Calculated properties

According to r2SCAN+rVV10, Mn$_{3}$Si$_{2}$Te$_{6}$ (P$\bar{3}$1c) has a total m$_{s}$ (with SOC) of 5.00 μB per formula unit.

At the r2SCAN+rVV10 level, La4FeBi2 (I4/mmm) shows a total m$_{s}$ (with SOC) of 0.14 μB per formula unit.

At the r2SCAN+rVV10 level, LaYSb (I4/mmm) shows a total m$_{s}$ (with SOC) of 0.39 μB per formula unit.

According to r2SCAN, La$_{5}$Ni$_{2}$Sb (I4/mcm) has a total m$_{s}$ (with SOC) of 0.63 μB per formula unit.

According to r2SCAN, Y$_{12}$Cu$_{5}$Bi (Immm) has a total m$_{s}$ (with SOC) of 1.27 μB per formula unit.

According to r2SCAN+U, Co4TeO8 (P-1) has a total m$_{s}$ (with SOC) of 1.00 μB per formula unit.

At the r2SCAN level, Sc$_{7}$Sn$_{3}$N$_{2}$ (Cmmm) shows a total m$_{s}$ (with SOC) of 0.81 μB per formula unit.